First-principles data

* amorphous SiO2–Na2O–CaO–MgO–Al2O3 (55 mol% SiO2, 25 mol% Na2O, 11 mol% CaO, 8 mol% MgO, 1 mol% Al2O3): r2SCAN+rVV10 (remark: a learned potential made the glass; the cells have voids) harmonic lattice specific heat C_V at 100 K 0.355 J/g·K, harmonic lattice specific heat C_V at 150 K 0.525 J/g·K, harmonic lattice specific heat C_V at 200 K 0.652 J/g·K, harmonic lattice specific heat C_V at 250 K 0.750 J/g·K, harmonic lattice specific heat C_V at 300 K 0.827 J/g·K, harmonic lattice specific heat C_V at 400 K 0.938 J/g·K